Simulation summary

Within LAK, tetragonal ZnBr2 (I41/acd, tetragonal) is found to have an E_form of -1.1 eV per atom. Measurements on it find a formation enthalpy of -328 kJ/mol, or -1.13 eV/atom (298 K).
monoclinic BaCa4Rh (C2/c, monoclinic) was studied in DFT-r2SCAN, where its n(Ba 5p) per atom summed over filled states equals 6.0, its occupied Ba 5p band center relative to the Fermi level equals -14.65 eV, its n(Rh 4d) per atom summed over filled states equals 9.2 and its occupied Rh 4d band center relative to the Fermi level equals -1.92 eV.
Within r2SCAN+rVV10, I4/mmm In(101) on Fm-3m ErAs(100) is found to have a work of separation of 0.889 J/m^2, a shortest nearest-neighbour distance across the interface of 2.83 Å and a Φ(In) − Φ(ErAs) of -0.120 eV.
Within DFT-r2SCAN, orthorhombic Y2Pd4Zn5 (Fmmm, orthorhombic) is found to have a partial DOS of Y 4d states at EF per eV and Y atom of 1.11, a partial DOS of Pd 4d states at EF per eV and Pd atom of 0.13 and a partial DOS of Zn 3d states at EF per eV and Zn atom of 0.010.
Within r2SCAN with HSE06 band edges, an AuAl2/AlN(0001) stack (remark: this method failed its lab check) is found to have a Schottky barrier Φn of 2.49 eV and a Schottky barrier Φp of 3.12 eV.
P-type conduction in monoclinic Na2ZnSiO4 (Pc, monoclinic) was studied in HSE06 with spin–orbit coupling (remark: The holes are so heavy that they may hop rather than move in bands, which the calculation assumes), where its peak relaxation-time-normalized power factor at 300 K equals 13 ×10¹⁰ W/(m K² s), its peak relaxation-time-normalized power factor at 600 K equals 17 ×10¹⁰ W/(m K² s) and its peak relaxation-time-normalized power factor at 900 K equals 17 ×10¹⁰ W/(m K² s).
trigonal SnSb2Te3 (P3m1, trigonal) was studied in r2SCAN+rVV10, where its incompressibility equals 37 GPa.
Within DFT-PBEsol, orthorhombic Ga2SSe2 (Imm2, orthorhombic) is found to have an average volume per atom of 23 Å³ per atom.